Q: What does r2SCAN meta-GGA give for MgMnNi2C in P4/mmm?
A: The plasma energy is 2.71 eV, the root mean square (RMS) electron velocity on the Fermi surface is 3.22 ×10⁵ m/s, the product of resistivity and mean free path is 22.2 ×10⁻¹⁶ Ω m², the ω_p,min is 2.59 eV, the Drude plasma energy (maximum over directions) is 2.95 eV and the best-axis ρλ is 18.3 ×10⁻¹⁶ Ω m².

Q: What does r2SCAN meta-GGA give for B82-Zr2Al in P63/mmc?
A: The plasma energy is 3.91 eV, the root mean square (RMS) electron velocity on the Fermi surface is 3.83 ×10⁵ m/s, the product of resistivity and mean free path is 12.7 ×10⁻¹⁶ Ω m², the ω_p,min is 3.47 eV, the Drude plasma energy (maximum over directions) is 4.68 eV and the best-axis ρλ is 9.44 ×10⁻¹⁶ Ω m².

Q: What does r2SCAN meta-GGA give for La2Ir2Sn in Immm?
A: The plasma energy is 3.41 eV, the root mean square (RMS) electron velocity on the Fermi surface is 3.90 ×10⁵ m/s, the product of resistivity and mean free path is 17.8 ×10⁻¹⁶ Ω m², the ω_p,min is 2.93 eV, the Drude plasma energy (maximum over directions) is 4.03 eV and the best-axis ρλ is 12.8 ×10⁻¹⁶ Ω m².

Q: What does r2SCAN meta-GGA give for CuBa4Sb3O12 in #229?
A: The plasma energy is 1.00 eV, the root mean square (RMS) electron velocity on the Fermi surface is 2.03 ×10⁵ m/s, the product of resistivity and mean free path is 157 ×10⁻¹⁶ Ω m² and the current spin polarisation P is 36 %.

Task: estimate the r2SCAN meta-GGA result for Ga2InNi9 in #123.
Answer: plasma energy 3.80 eV, root mean square (RMS) electron velocity on the Fermi surface 3.41 ×10⁵ m/s, product of resistivity and mean free path 13.6 ×10⁻¹⁶ Ω m², ω_p,min 3.43 eV, Drude plasma energy (maximum over directions) 3.97 eV and best-axis ρλ 12.5 ×10⁻¹⁶ Ω m²

Task: estimate the r2SCAN meta-GGA result for Al2Pd5Np in #139.
Answer: plasma energy 3.45 eV, root mean square (RMS) electron velocity on the Fermi surface 5.05 ×10⁵ m/s, product of resistivity and mean free path 23.0 ×10⁻¹⁶ Ω m², ω_p,min 2.62 eV, Drude plasma energy (maximum over directions) 3.79 eV and best-axis ρλ 18.8 ×10⁻¹⁶ Ω m²

Task: estimate the r2SCAN meta-GGA result for Ca2PtGe2Si in Fmmm.
Answer: plasma energy 3.24 eV, root mean square (RMS) electron velocity on the Fermi surface 5.16 ×10⁵ m/s, product of resistivity and mean free path 25.3 ×10⁻¹⁶ Ω m², ω_p,min 2.37 eV, Drude plasma energy (maximum over directions) 3.87 eV and best-axis ρλ 17.7 ×10⁻¹⁶ Ω m²

Task: estimate the r2SCAN meta-GGA result for Au3Cs5F in #140.
Answer: plasma energy 1.26 eV, root mean square (RMS) electron velocity on the Fermi surface 2.12 ×10⁵ m/s, product of resistivity and mean free path 70.1 ×10⁻¹⁶ Ω m², ω_p,min 1.22 eV, Drude plasma energy (maximum over directions) 1.28 eV and best-axis ρλ 66.9 ×10⁻¹⁶ Ω m²

Q: What does r2SCAN meta-GGA give for Ca3ZnIn2 in Cmmm?
A: The plasma energy is 5.86 eV, the root mean square (RMS) electron velocity on the Fermi surface is 8.34 ×10⁵ m/s, the product of resistivity and mean free path is 12.5 ×10⁻¹⁶ Ω m², the ω_p,min is 5.76 eV, the Drude plasma energy (maximum over directions) is 5.99 eV and the best-axis ρλ is 12.0 ×10⁻¹⁶ Ω m².

Q: What does r2SCAN meta-GGA give for Ca3AgZn in P21/m?
A: The plasma energy is 3.48 eV, the root mean square (RMS) electron velocity on the Fermi surface is 4.65 ×10⁵ m/s, the product of resistivity and mean free path is 20.2 ×10⁻¹⁶ Ω m², the ω_p,min is 2.88 eV, the Drude plasma energy (maximum over directions) is 4.26 eV and the best-axis ρλ is 14.5 ×10⁻¹⁶ Ω m².

Task: estimate the r2SCAN meta-GGA result for Ag2Pd8Sc in #12.
Answer: plasma energy 3.77 eV, root mean square (RMS) electron velocity on the Fermi surface 3.62 ×10⁵ m/s, product of resistivity and mean free path 15.5 ×10⁻¹⁶ Ω m², ω_p,min 3.26 eV, Drude plasma energy (maximum over directions) 4.04 eV and best-axis ρλ 13.0 ×10⁻¹⁶ Ω m²

Task: estimate the r2SCAN meta-GGA result for InPd3Na2 in #166.
Answer: plasma energy 4.76 eV, root mean square (RMS) electron velocity on the Fermi surface 6.93 ×10⁵ m/s, product of resistivity and mean free path 16.1 ×10⁻¹⁶ Ω m², ω_p,min 4.14 eV, Drude plasma energy (maximum over directions) 5.80 eV and best-axis ρλ 12.3 ×10⁻¹⁶ Ω m²

Task: estimate the r2SCAN meta-GGA result for Pt4RuNb5 in #123.
Answer: plasma energy 5.58 eV, root mean square (RMS) electron velocity on the Fermi surface 5.00 ×10⁵ m/s, product of resistivity and mean free path 8.71 ×10⁻¹⁶ Ω m², ω_p,min 3.64 eV, Drude plasma energy (maximum over directions) 6.33 eV and best-axis ρλ 6.77 ×10⁻¹⁶ Ω m²

Q: What does r2SCAN meta-GGA give for Ti3ZnN2 in #194?
A: The plasma energy is 2.63 eV, the root mean square (RMS) electron velocity on the Fermi surface is 2.93 ×10⁵ m/s, the product of resistivity and mean free path is 22.7 ×10⁻¹⁶ Ω m², the ω_p,min is 2.61 eV, the Drude plasma energy (maximum over directions) is 2.66 eV and the best-axis ρλ is 21.4 ×10⁻¹⁶ Ω m².

Task: estimate the r2SCAN meta-GGA result for BiRhSb in #14.
Answer: plasma energy 1.40 eV, root mean square (RMS) electron velocity on the Fermi surface 4.32 ×10⁵ m/s, product of resistivity and mean free path 114 ×10⁻¹⁶ Ω m², ω_p,min 0.95 eV, Drude plasma energy (maximum over directions) 1.58 eV and best-axis ρλ 91.4 ×10⁻¹⁶ Ω m²

Q: What does r2SCAN meta-GGA give for Pd6BP in R-3?
A: The plasma energy is 3.28 eV, the root mean square (RMS) electron velocity on the Fermi surface is 3.44 ×10⁵ m/s, the product of resistivity and mean free path is 18.5 ×10⁻¹⁶ Ω m², the ω_p,min is 3.25 eV, the Drude plasma energy (maximum over directions) is 3.29 eV and the best-axis ρλ is 17.7 ×10⁻¹⁶ Ω m².